Q: What does r²SCAN give for SrPb in Cmcm?
A: The worst-axis ρ0λ is 64.2 ×10⁻¹⁶ Ω m².

Q: What does r2SCAN+rVV10 give for a-Ga21Si49Te30 (at.%) (remark: a learned potential made the glass)?
A: The mass per unit volume is 4.200 g cm⁻³, the elastic modulus (E) is 56.662 GPa, the average CN is 3.553, the average distance between bonded atoms is 2.494 angstrom and the energy of formation is 0.030 eV atom⁻¹.

Q: What does r²SCAN give for low-temperature monoclinic BaBiO3 in P21/c (at 300 K)?
A: The upper cut-off frequency enclosing 50% of the integrated spectral thermal conductivity κ(ω) for 100 nm grains is 94 cm^-1 and the upper cut-off frequency enclosing 90% of the integrated spectral thermal conductivity κ(ω) for 100 nm grains is 399 cm^-1.

Q: What does r2SCAN with HSE06 band edges give for Sr_Sn in cubic Sr6SnO8 in Fm-3m (growth conditions giving the lowest defect formation energy)?
A: The defect formation energy of the -1 charge state for EF at the valence band edge is 4.00 eV and the defect formation energy of the -2 charge state for EF at the valence band edge is 5.70 eV.

Task: estimate the r2SCAN+D3(BJ)-ATM result for a neutral H interstitial in MgZn6Se7 in R3m (42-atom cell) (remark: doubtful: the moment doesn't fit the electron count, so bands are partly filled on this k-mesh).
Answer: net magnetic moment of the simulation cell (spin only) 0.726 μ_B and maximum spin magnetic moment on a single atom 0.109 μ_B

Q: What does r²SCAN give for Sr2InF7 in P21/c?
A: The occupation n_5s per In atom is 0.4, the indium 5s band centre (filled states only, valence band top at zero) is -3.92 eV, the occupation n_5p per In atom is 0.5, the indium 5p band centre (filled states only, valence band top at zero) is -2.42 eV, the occupation n_2p per F atom is 5.7 and the fluorine 2p band centre (filled states only, valence band top at zero) is -1.20 eV.

Q: What does r²SCAN give for monoclinic Cu3GaF8 in C2?
A: The calculated band gap of the insulating spin channel is 2.89 eV.

Task: estimate the r²SCAN result for Sc6Ru5Si in Cmmm.
Answer: λe-ph 0.23, share of the total EPC constant due to the three lowest-frequency phonon branches 24 %, superconducting transition temperature 0.00 K, Tc^aniso 0.00 K, phonon-enhanced Sommerfeld coefficient 17 mJ/(K² mol of formula units) and electronic density of states N(EF) for both spin directions 0.49 per eV per atom

Task: estimate the r²SCAN result for a (110) slab of Nowotny–Juza LiZnP.
Answer: surface ionisation energy 4.17 eV

Q: What does r²SCAN give for tetragonal VRhPdCu in P4mm?
A: The worst-axis ρ0λ is 49.0 ×10⁻¹⁶ Ω m².

Task: estimate the r²SCAN result for Ti2Ni9Ir in C2/m.
Answer: Ti-site Vzz -0.31 ×10²¹ V/m², EFG asymmetry parameter η at the Ti site 0.58, magnitude of the Ti quadrupole coupling constant 1.88 MHz and highest Ti NQR frequency 0.389 MHz

Task: estimate the PBEsol result for corundum-type V2O3 in R-3c ((11-20) biaxial strain, ε = +0.5%).
Answer: DOS within ~0.2 eV of EF 0.304 states/eV per atom, spin polarization around the Fermi energy 18.54 % and maximum spin magnetic moment on a single atom 1.016 μ_B
As measured, unstrained V2O3 (R-3c) has an ordered moment of 1.2 μB (for V).